First-principles data

Within BEEF-vdW, tetragonal Ge5SSe4 (space group I4/mmm) is found to have a volume per atom of 23.1 Å3/atom. Ag2Cu5Al5 (space group P3m1) was studied in DFT (PBEsol), where its D(E) averaged from about 0.4 eV below to about 0.4 eV above EF equals 0.333 states/eV per atom. Within DFT (PBEsol), orthorhombic VZr2B4 (space group Immm) (remark: without LO-TO splitting) is found to have a maximum zone-center phonon frequency (no LO-TO splitting) of 888 cm^-1. SrZrCu2 (space group P4/mmm) was studied in r2SCAN meta-GGA, where its volume per atom equals 21.2 Å3/atom. Within r²SCAN+rVV10, monoclinic Mg2Sr2As3 (space group C2/m) is found to have a bulk modulus of 50 GPa. Mn3VTe8 (space group R-3m) was studied in r²SCAN+rVV10, where its d(log moment)/d(log volume) equals 0.48 and its K equals 30.5 GPa. tetragonal Bi2InTi5 (space group I4/mcm) was studied in r2SCAN meta-GGA, where its average Bader volume per Ti atom equals 13.8 Å^3, its average Bader volume per In atom equals 25.8 Å^3 and its average Bader volume per Bi atom equals 30.4 Å^3. orthorhombic Pt2Hf (space group Cmcm) was studied in r2SCAN meta-GGA, where its calculated E_gap with SO coupling equals 0.00 eV. Within HSE06+SOC, electrons in monoclinic Sn2SiS4 (space group P21/c) is found to have a thermoelectric power at 300 K and a carrier density of 1e+18 cm⁻³ of -574 uV/K, a thermoelectric power at 300 K and a carrier density of 1e+19 cm⁻³ of -376 uV/K, a thermoelectric power at 300 K and a carrier density of 1e+20 cm⁻³ of -187 uV/K and a thermoelectric power at 300 K and a carrier density of 1e+21 cm⁻³ of -55 uV/K. AgNb3S6 (space group P63/mcm) was studied in r2SCAN meta-GGA, where its average Bader volume per Ag atom equals 18.4 Å^3, its average Bader volume per Nb atom equals 12.9 Å^3 and its average Bader volume per S atom equals 23.6 Å^3. CaZrV2O8 (space group I-4m2) was studied in r2SCAN meta-GGA, where its root-mean-square displacement of Ca along one axis at 0 K equals 0.044 Å, its root-mean-square displacement of Zr along one axis at 0 K equals 0.034 Å, its root-mean-square displacement of V along one axis at 0 K equals 0.037 Å and its root-mean-square displacement of O along one axis at 0 K equals 0.061 Å. Within r²SCAN+U, monoclinic Ac2CeK3O6 (space group C2/m) is found to have an electron density-of-states effective mass of 0.38 m_e, a NC (300 K) of 5.9e+18 cm^-3, a gap to the next-higher conduction band in the same spin channel of 0.70 eV, an opposite-spin CB edge relative to the overall CB minimum of 0.02 eV, a mdh* of 19 m_e and a hole effective density of states (Nv) at 300 K of 2e+21 cm^-3.